Simulation summary

Calculations on NbMnPd2 (P4/mmm, #123) with r2SCAN yield a shear modulus of 81.4 GPa, a Young's modulus of 209 GPa, a Poisson ratio of 0.29, a density of 9.85 g/cm³, a hydrostatic bulk modulus of 161 GPa and a universal anisotropy index of 0.80.
With r2SCAN+U, we obtain for the NiHfTi12O28 (101) surface (C2/m, #12) (on: anion) an adsorption energy of H on an anion of -2.92 eV.
Calculations on HgCd5O6 (C2/m, #12) (for T = 300 K) with r2SCAN yield a lattice thermal conductivity of 4.0 W/(m K), an isotopically pure lattice thermal conductivity of 4.1 W/(m K), a lattice thermal conductivity in 100 nm grains of 2.9 W/(m K), a lattice thermal diffusivity of 1.4 mm²/s, an isochoric heat capacity of 2.81 MJ/(m³ K) and a heat capacity weighted anharmonic linewidth percent of frequency of 7.7.
With PET-MAD-S 1.6 (machine-learned potential), we obtain for Pb2Si (P3m1, #156) a volume of 33.9 Å³ per atom.
With r2SCAN+rVV10, we obtain for amorphous Si53Al47 oxynitride with 25% N (remark: a learned potential made the glass; this method failed its lab check; its conductivities tend to be low) a Allen-Feldman thermal conductivity at 300 K of 1.17 W/(m K) and a thermal diffusivity at 300 K of 0.558 mm²/s.
With r2SCAN, we obtain for MgCrN2 (P63/mmc) (at 600 K) a lattice thermal conductivity (a) of 26 W/(m K), a lattice thermal conductivity (b) of 26 W/(m K) and a lattice thermal conductivity (c) of 17 W/(m K).
Calculations on Ca2Ru2Zn15 (R-3m) with r2SCAN yield a nearest neighbours (Ru–Ru) of 2.47 Å, a nearest neighbours (Zn–Zn) of 2.52 Å and a nearest neighbours (Ca–Ru) of 3.12 Å.
With r2SCAN, we obtain for W2CoP3 (C2/m, #12) a theoretical band gap with spin-orbit coupling of 0.00 eV.
Calculations on Ba2InSbTe5 (Pnma, #62) with r2SCAN+rVV10 with independent particles and HSE06's gap, at long wavelengths yield a long-wave birefringence by independent particles of 0.439 and a long-wave refractive index by independent particles of 3.22.
With r2SCAN, we obtain for KCuO2 (potassium cuprate(III)) (Cmcm, #63) a nearest neighbours (Cu–O) of 1.82 Å and a nearest neighbours (K–O) of 2.66 Å.
Calculations on Na3WF7 (Cm, #8) with r2SCAN+U yield a magnetisation of 0.16 T.
Calculations on MnFe2Ni (I4/mmm) with r2SCAN yield a field gradient Vzz (Ni) of -2.35 ×10²¹ V/m², a field gradient's asymmetry (Ni) of 0.00, a quadrupole coupling size (Ni) of 9.22 MHz and a highest NQR line (Ni) of 4.61 MHz.
Calculations on SrLa5Ag6 (Cmmm, #65) with r2SCAN yield a plasma frequency of 3.85 eV, a rms Fermi velocity of 4.65 ×10⁵ m/s, a resistivity times mean free path of 16.1 ×10⁻¹⁶ Ω m², a lowest plasma frequency of 3.31 eV, a highest plasma frequency of 4.29 eV and a resistivity times mean free path along best axis of 13.1 ×10⁻¹⁶ Ω m².
Calculations on SrNiTiS3 (P21/m) with r2SCAN yield a formation energy of -1.59 eV per atom.
Calculations on migration of the zirconium interstitial in β-silicon nitride (P6_3/m, #176) (+2 charge state, unpaired electrons: 2) with r2SCAN yield a migration barrier (along [0 0 1]) of 0.73 eV.
Calculations on Sc3AgC (Pm-3m, #221) with r2SCAN yield an interband ε2 (0.5 eV) of 27, an interband ε2 (0.75 eV) of 13, an interband ε2 (1 eV) of 11, an interband ε2 (1.25 eV) of 9.4, an interband ε2 (1.5 eV) of 11 and an interband ε2 (2 eV) of 13.
With r2SCAN, we obtain for wurtzite-stannite Li2CdGeS4 an energy above hull of 0.0 meV/atom, a cohesive energy of 3.49 eV/atom and a density of 3.18 g/cm³.
With PET-OMAD-S (machine-learned potential), we obtain for NaAg3ZrSe4 (P-43m, #215) a lowest optical phonon at the zone centre (negative if imaginary) of 37.15 cm⁻¹.
Calculations on BaSr2In3 (P4/mmm, #123) with r2SCAN yield a wavelength (dip in reflectance) of 610 nm and a reflectance (dip in reflectance) of 58 %.
Calculations on C4H18B12 (C2/c, #15) with HSE06 yield a theoretical band gap of 5.05 eV.
Calculations on non-crystalline Al–Si–Mg–O (16.2 at.% Al, 13 at.% Si, 10.3 at.% Mg and 60.6 at.% O) with a learned potential yield a density of 2.660 g/cm³, a number density of 79.294 atoms/nm³ and a mean coordination of the cations of 4.319.
Calculations on ZrAl2Ge (I4/mmm, #139) with r2SCAN (remark: without LO-TO splitting) yield a highest zone-center phonon frequency of 318 cm⁻¹.
With r2SCAN+rVV10 with HSE06 band edges, we obtain for Ti2C(110) on cubic BN(110) (remark: this method failed a lab check: a barrier's change between two metals on one substrate) an electron barrier of 2.76 eV and a hole barrier of 3.03 eV.
Calculations on NiPdTe3 (P6_3mc, #186) with r2SCAN+rVV10 yield a bulk modulus of 66 GPa.